r²SCAN+rVV10 run on In2AlN3 (space group Cmc21) finished: magnetic moment per formula unit = 0.00 μB
DFT-LDA run on MnGeCl6 (space group #146) (remark: another spin order may be lower) finished: magnetic moment per formula unit = 5.00 μB
r²SCAN+rVV10 run on NaBiS2 (sodium bismuth sulfide) (space group #66) finished: magnetic moment per formula unit = 0.00 μB
r2SCAN meta-GGA run on Tl2Ni2O7 (space group #227) finished: magnetic moment per formula unit = 0.00 μB